When Li2BiO2I [Pmm2] is calculated with r²SCAN+rVV10, the density is 5.61 g cm⁻³ and the cohesion energy is 3.65 eV/atom. We ran r2SCAN on LaMn2P2 [I4/mmm] and found that its density is 5.57 g cm⁻³, its energy relative to competing phases is 9 meV per atom, its cohesion energy is 4.48 eV/atom and its DOS at E_F is 0.45 per eV per atom. We ran r2SCAN on MgCoGa [Pnma] and found that its density is 5.52 g cm⁻³, its cohesion energy is 3.16 eV/atom and its DOS at E_F is 0.524 per eV per atom. When AgNbS2 [R3m] is calculated with r2SCAN, the density is 6.01 g cm⁻³, the energy relative to competing phases is 48 meV per atom, the cohesion energy is 4.70 eV/atom and the DOS at E_F is 0.03 per eV per atom. We ran PBE on HoRhPb [P-62m] and found that its density is 11.98 g cm⁻³, its energy relative to competing phases is -50 meV per atom and its DOS at E_F is 0.66 per eV per atom. We ran r2SCAN on MnGeTe3 [R-3] and found that its density is 5.70 g cm⁻³, its cohesion energy is 3.05 eV/atom and its DOS at E_F is 0.42 per eV per atom. When Lu2Ir5B4 [Fmmm] is calculated with r2SCAN, the density is 15.16 g cm⁻³, the energy relative to competing phases is -3 meV per atom, the cohesion energy is 7.06 eV/atom and the DOS at E_F is 0.28 per eV per atom. When Ca2Fe(CN)6 [P-31m] is calculated with r²SCAN+rVV10, the density is 2.10 g cm⁻³, the energy relative to competing phases is 158 meV per atom and the cohesion energy is 6.06 eV/atom. We ran r2SCAN on NdMnCuGe2 [I-4m2] and found that its density is 7.41 g cm⁻³, its energy relative to competing phases is 19 meV per atom and its DOS at E_F is 0.40 per eV per atom. When CeCoSi [Pnma] is calculated with r2SCAN, the density is 7.47 g cm⁻³, the energy relative to competing phases is 32 meV per atom, the cohesion energy is 5.07 eV/atom and the DOS at E_F is 0.61 per eV per atom. When Ca2Ni17 [R-3m] is calculated with r2SCAN, the density is 7.62 g cm⁻³, the energy relative to competing phases is 14 meV per atom, the cohesion energy is 4.42 eV/atom and the DOS at E_F is 0.94 per eV per atom. When CoMn2F6 [P-1] is calculated with r²SCAN+U, the density is 4.15 g cm⁻³. When SrNiPt2Si2 [Cmmm] is calculated with r2SCAN, the density is 9.98 g cm⁻³, the cohesion energy is 5.33 eV/atom and the DOS at E_F is 0.54 per eV per atom. When α-AgGaO2 is calculated with r²SCAN+rVV10, the density is 7.35 g cm⁻³ and the cohesion energy is 4.44 eV/atom. When LiSrVO4 [P21] is calculated with r²SCAN+rVV10, the density is 3.73 g cm⁻³, the energy relative to competing phases is 67 meV per atom and the cohesion energy is 5.72 eV/atom. When cotunnite-type SrH2 [Pnma] is calculated with PBE, the density is 3.32 g cm⁻³, the energy relative to competing phases is -542 meV per atom and the cohesion energy is 2.59 eV/atom. When it is measured, the density is 3.27 g/cm³ (distorted PbCl2 type) and the cohesive energy is 2.69 eV per atom.